Crystal; Symmetry; Method; G0W0 electron density-of-states effective mass [mₑ]
Ag₃SbS₄; Pmn2₁; G0W0 from r2SCAN, with spin-orbit coupling where it matters, at 300 K; 0.16
Na₂GeO₃; P2₁2₁2₁; G0W0 from r2SCAN, with spin-orbit coupling where it matters, at 300 K; 0.39
Ti₄K₂O₉; C2/m; G0W0 from r2SCAN, with spin-orbit coupling where it matters, at 300 K; 6.19